Ba2PdAg (space group P4/mmm) | r2SCAN meta-GGA | reflectance (450 nm) 50 % | reflectance (550 nm) 47 % | reflectance (633 nm) 47 % | reflectance (650 nm) 48 %
Ag2CdSiSeTe3 (space group Aem2), Cm order with 42% unlike pairs | DFT-LDA (remark: doubtful: it includes the strain energy of another functional's geometry) | energy relative to the Cm order with 50% unlike pairs 1.118 meV/atom
Y4GaTeSe2 (space group P2/m) | r2SCAN+rVV10 | mean Bader basin volume (Y) 16.6 Å³ | mean Bader basin volume (Ga) 34.6 Å³ | mean Bader basin volume (Te) 38.2 Å³ | mean Bader basin volume (Se) 32.9 Å³
Mo₃InTe₃ (space group P6₃/m) | r2SCAN+rVV10 | bulk modulus 42 GPa
AlSeCl (space group C2/m) | r2SCAN+rVV10 | field gradient Vzz (Cl) 12.9 ×10²¹ V/m² | field gradient's asymmetry (Cl) 0.10 | quadrupole coupling size (Cl) 25.5 MHz | highest NQR line (Cl) 12.8 MHz
BiCe₃O₄ (space group P4/mmm) | r2SCAN+U | net spin moment (with spin-orbit coupling) 2.06 μB per formula unit
palladium monotelluride (space group R3̄m) | r2SCAN+rVV10 | plasma frequency 6.30 eV | rms Fermi velocity 8.45 ×10⁵ m/s | resistivity times mean free path 10.8 ×10⁻¹⁶ Ω m² | lowest plasma frequency 5.19 eV | highest plasma frequency 6.79 eV | resistivity times mean free path along best axis 9.39 ×10⁻¹⁶ Ω m²
KIn2TiCl6 (space group R3) | GAM (remark: doubtful: it includes the strain energy of another functional's geometry) | formation energy -1.31 eV/atom
HfRh₂Ge (space group I4/mmm) | r2SCAN meta-GGA | mean interband ε2 from 800 to 2500 nm 22
YSr₄CsAs₄ (space group P2₁/c) | r2SCAN+rVV10 | volume 32.7 Å³/atom
ThAgYTe₄ (space group P2₁/m) | r2SCAN+D4 | formation energy -1.20 eV/atom
IrRhYGe₂ (space group I4̄m2) | r2SCAN meta-GGA | volume 17.5 Å³/atom